{"formula": "Hf4Sn2C3", "sg": "P-3m1", "xc": "r²SCAN", "theoretical density [g/cm3]": 11.36, "decomposition energy (negative if stable) [meV per atom]": 65, "cohesive energy [eV per atom]": 6.93, "density of states at the Fermi level [per eV per atom]": 0.22}
{"formula": "NaLa(CO3)2", "sg": "Pmc21", "xc": "r²SCAN", "frequency of the most intense Raman mode [cm-1]": 251, "area percentage of the strongest Raman peak": 9, "scattering efficiency of the strongest Raman-active phonon [×10⁻⁹ per cm per sr]": 21, "Raman scattering efficiency integrated over the whole spectrum [×10⁻⁹ per cm per sr]": 220, "average high-frequency dielectric constant ε∞": 2.91}
{"formula": "Tl6PbBr8", "sg": "R-3", "xc": "r2SCAN+rVV10", "energy above the convex hull [meV per atom]": 36, "cohesive energy [eV per atom]": 2.88, "theoretical density [g/cm3]": 6.53, "E_form (SOC) [eV per atom]": -0.859}
{"formula": "K3NaW2O8", "sg": "C2/c", "xc": "r²SCAN", "Bader partial charge averaged over K sites [e]": 0.87, "Bader partial charge averaged over Na sites [e]": 0.90, "Bader partial charge averaged over W sites [e]": 2.88, "Bader partial charge averaged over O sites [e]": -1.16}
{"formula": "Cu2Sn", "sg": "P4/nmm", "xc": "r²SCAN", "volume per atom [Å³ per atom]": 16}
{"formula": "Mg3Zn13", "sg": "Amm2", "xc": "r²SCAN", "N_3d(EF) of Zn in states/(eV·Zn atom)": 0.008}
{"formula": "Mn(SO4)2 (manganese disulfate)", "sg": "C2/m", "case": "(100) facet, O-terminated, with S, O and 2 O beneath, from the bulk band edges", "xc": "HSE", "surface ionization energy [eV]": 10.6}
{"formula": "NaZnHP2O7", "sg": "P-1", "xc": "r²SCAN", "energy above the convex hull [meV per atom]": 0.0, "cohesive energy [eV per atom]": 4.78, "theoretical density [g/cm3]": 3.39}
{"formula": "amorphous Sb0.47Te0.29S0.24", "xc": "r²SCAN", "remark": "a learned potential made the glass", "static relative permittivity": 39.571}
{"formula": "MgMn4Ta4Nb4O24", "sg": "P2", "xc": "r2SCAN+U shifted to the HSE06 gap", "refractive index at 589 nm in a direction 40° from the a axis": 1.62, "refractive index n for 589 nm light polarised at 41° to the c axis": 2.16, "refractive index n along [010] at λ = 589 nm": 2.16}
{"formula": "TaCoAu", "sg": "I4mm", "xc": "r²SCAN", "absorption cross section per unit volume of a small sphere in water from 400 to 700 nm [μm²/μm³]": 7.4, "absorption cross section per unit volume of a small sphere in water from 700 to 1350 nm [μm²/μm³]": 2.5}
{"formula": "CaF2-type cobalt disilicide(110) surface", "case": "CoSi2-terminated, with CoSi2 beneath", "xc": "r²SCAN", "γ_surf [J/m²]": 1.9}
{"formula": "Sb2O3", "sg": "Pccn", "case": "F on O's site, site 4c at 0.25 0.25 0.52, in the growth that favours it most", "xc": "r2SCAN with HSE06 band edges", "energy of formation for net charge +1 with the electron chemical potential at the VBM [eV]": -1.71, "energy of formation for net charge -1 with the electron chemical potential at the VBM [eV]": 3.38}
{"formula": "Ba2LaRuO6", "sg": "C2/m", "xc": "r²SCAN", "one-dimensional rms displacement of Ba atoms at 298 K [Å]": 0.100, "one-dimensional rms displacement of La atoms at 298 K [Å]": 0.070, "one-dimensional rms displacement of Ru atoms at 298 K [Å]": 0.059, "one-dimensional rms displacement of O atoms at 298 K [Å]": 0.115}
{"formula": "Rb2USi4O12", "sg": "P-1", "xc": "r²SCAN", "density-of-states mass of conduction electrons [m_0]": 36, "conduction-band effective DOS at 300 K [cm⁻³]": 5.4e+21, "CB1–CB2 separation [eV]": 0.00, "density-of-states mass md* for holes [m_0]": 21, "300 K effective density of valence-band states NV [cm⁻³]": 2.4e+21, "valence-band separation Ev1 − Ev2 [eV]": 0.00}
{"formula": "Ti2PtGe2", "sg": "C2/m", "xc": "r²SCAN", "E_f [eV per atom]": -0.7}
{"formula": "Sr2MgCl6", "sg": "P21/c", "xc": "r2SCAN+rVV10", "E_f [eV per atom]": -2.7}
{"formula": "Ti6CrRh5", "sg": "Cmmm", "xc": "r²SCAN", "plasma energy [eV]": 3.94, "Fermi velocity vF (rms) [×10⁵ m/s]": 3.10, "ρ0λ product [×10⁻¹⁶ Ω m²]": 10.7, "minimum plasma frequency [eV]": 3.31, "plasma frequency along the direction where it is highest [eV]": 4.88, "product of resistivity and electron mean free path along the most favourable axis [×10⁻¹⁶ Ω m²]": 7.30}
{"formula": "Ca3Ni2In5", "sg": "P4/mbm", "xc": "r²SCAN", "E_f [eV per atom]": -0.4}
{"formula": "FeCr2O6", "sg": "P42/mnm", "xc": "r2SCAN+U", "theoretical density [g/cm3]": 4.85, "density of states at the Fermi level [per eV per atom]": 0.39}
{"formula": "NaYBi2O6", "sg": "R3", "xc": "GGA-PBEsol", "volume per atom [Å³ per atom]": 15}
{"formula": "MgHgSn2As4", "sg": "I-4", "xc": "r2SCAN + SOC", "remark": "The undoped crystal's own electrons and holes change the coefficient by 10 μV/K or more up to 10¹⁸ per cm³ at 300 K, up to 10¹⁹ at 600 K and up to 10²⁰ at 900 K, and the second set's often at heavier doping and lower temperature too. Those values, of which some even have their sign reversed, hang on the gap, and on giving electrons and holes the same relaxation time. r2SCAN usually makes a gap too narrow. HSE06 gives these bands a gap of 0.41 eV", "intrinsic a-axis thermopower at 300 K [uV/K]": -150, "intrinsic a-axis thermopower at 600 K [uV/K]": -99, "intrinsic a-axis thermopower at 900 K [uV/K]": -81, "intrinsic Scc(300 K) [uV/K]": -145, "intrinsic Scc(600 K) [uV/K]": -91, "intrinsic Scc(900 K) [uV/K]": -69}
{"formula": "NiPdGaAl", "sg": "F-43m", "xc": "r²SCAN", "N_3d(EF) of Ni in states/(eV·Ni atom)": 0.50, "N_4d(EF) of Pd in states/(eV·Pd atom)": 0.21, "N_4s(EF) of Ga in states/(eV·Ga atom)": 0.060, "N_4p(EF) of Ga in states/(eV·Ga atom)": 0.28, "N_3p(EF) of Al in states/(eV·Al atom)": 0.24}
{"formula": "AlTiO3", "sg": "P1", "xc": "r2SCAN+U and HSE06", "frequency of the highest polar LO mode [cm-1]": 819}
{"formula": "Mg3Cd3S5Te", "sg": "Cm", "case": "As_S (site 3 of 5), substituted fraction x = 1/15", "xc": "HSE", "calculated max. energy gap near EF [eV]": 1.707, "calculated gap between the highest occupied and lowest unoccupied levels [eV]": 0.000}
{"formula": "Tm2Cu2O5", "sg": "Pna21", "xc": "r2SCAN+U", "total magnetization excluding 4f moments [μB per formula unit]": 0.00}
{"formula": "Ti2FeAl3(10-10) surface", "sg": "P63/mmc", "case": "4.4-Å-thick slab", "xc": "r²SCAN", "remark": "doubtful", "WF [eV]": 4.1}
{"formula": "Cs2PbPuSe4", "sg": "P2/m", "xc": "HSE", "calculated minimum vertical gap between the valence and conduction bands [eV]": 0.81}
{"formula": "ScHSSe", "sg": "Cmc21", "case": "+3% biaxial strain in the (010) plane", "xc": "MN15-L", "effective mass of electrons [m_0]": 0.94}
{"formula": "KBrCl", "sg": "C2/m", "xc": "r2SCAN+rVV10", "energy above the convex hull [meV per atom]": 16, "cohesive energy [eV per atom]": 2.76, "theoretical density [g/cm3]": 2.61}
{"formula": "TaNb2Pd", "sg": "P4mm", "xc": "r²SCAN", "occupation n_5d per Ta atom": 3.8, "occupied Ta 5d band centre relative to EF [eV]": -2.31, "occupation n_4d per Nb atom": 4.3, "occupied Nb 4d band centre relative to EF [eV]": -2.07, "occupation n_4d per Pd atom": 9.1, "occupied Pd 4d band centre relative to EF [eV]": -3.93}
{"formula": "RbBa2Ni2F11", "sg": "I4/mmm", "xc": "r2SCAN+U", "average QTAIM atomic volume of Rb [Å³]": 28.0, "average QTAIM atomic volume of Ba [Å³]": 22.1, "average QTAIM atomic volume of Ni [Å³]": 7.0, "average QTAIM atomic volume of F [Å³]": 14.4}